Compound; Symmetry; System; Method; Remark; net spin moment [μB/atom]
Li17MnN6; Pmm2; -; r2SCAN; the magnetic order is undecided; 0.17
Pt10CuNi; Imm2; -; r2SCAN; -; 0.37
Pb5Cu(SeO3)4Cl4; C2/c; -; r2SCAN+U; -; 0.00
Mg11NiO12; P4/mmm; -; r2SCAN+U; -; 0.00
HgIn4Se3; Pmn2_1; -; r2SCAN+rVV10; -; 0.00
La4Fe3C5; C2/m; -; r2SCAN; -; 0.00
HfTi2Sb; Cmcm; -; r2SCAN; -; 0.00
BaSc4Ir4; P4/nmm; -; r2SCAN; -; 0.00
Ta4BTe8; Pbam; -; r2SCAN; -; 0.00
chromium phosphorus tetrasulfide; C2/m; -; r2SCAN+rVV10; -; 0.50
Ta16CuGa7C4; R3m; -; r2SCAN; -; 0.00
La2CoFeO6; R-3; -; r2SCAN+U; -; 0.50
MnRhAs; Pnma; -; r2SCAN; -; 1.26
KNi2Se2; I4/mmm; -; revTPSS; the magnetic order is undecided; 0.37
Fe3Al2Si; P-3m1; +2% biaxial strain in the (0001) plane; WC; -; 0.12
GdCuO2; -; thin film exposing the (11-20) face, ca. 7 Å thick, in the ordered crystal's own setting, outermost Gd sites occupied by La; HSE06; -; 0.88